Within PET-OMat-S (machine-learned potential), monoclinic ordered Pb$_3$Zn$_2$SeTe$_{0.5}$S$_{3.5}$ (Pm) is found to have an incompressibility of 41 GPa.
Y2Se3 (C2/m) was studied in r²SCAN+rVV10, where its incompressibility equals 46 GPa.
cubic La$_4$AuAl$_{12}$ (Im-3m) was studied in r2SCAN, where its incompressibility equals 74 GPa.
monoclinic Y$_2$NiSn$_2$ (C2/m) was studied in r2SCAN, where its incompressibility equals 84 GPa.
Ac4Sb3F3 (R-3m) was studied in r2SCAN, where its incompressibility equals 62 GPa.
LaRhPd2Ga4 (R-3m) was studied in r2SCAN, where its incompressibility equals 110 GPa.
monoclinic Rb$_3$BP$_2$ (C2/c) was studied in r²SCAN+rVV10, where its incompressibility equals 20 GPa.
Within SevenNet-0 (machine-learned potential), trigonal RbHgInF$_6$ (P312) is found to have an incompressibility of 21 GPa.
Within r2SCAN, tetragonal Ca$_2$Cu$_4$Ga$_3$Ge (P-4m2) is found to have an incompressibility of 80 GPa.
HoPtBi (F-43m) was studied in r2SCAN, where its incompressibility equals 101 GPa.
Within r2SCAN, tetragonal TiNb$_2$V (P4/mmm) is found to have an incompressibility of 135 GPa.
Measurements on TlCl (Pm-3m) find a bulk modulus of 23.8 GPa. Within rVV10, TlCl (Pm-3m) is found to have an incompressibility of 31 GPa.
orthorhombic YCr$_6$Si$_6$ (Amm2) was studied in r2SCAN, where its incompressibility equals 89 GPa.
monoclinic ordered AlTiTa$_{0.625}$Nb$_{0.375}$O$_6$ (Cm) was studied in r2SCAN, where its incompressibility equals 212 GPa.
SrPd4Bi2 (I4/mcm) was studied in PBEsol, where its incompressibility equals 95 GPa.
rhombohedral YCoIr$_2$Ga$_4$ (R-3m) was studied in r2SCAN, where its incompressibility equals 133 GPa.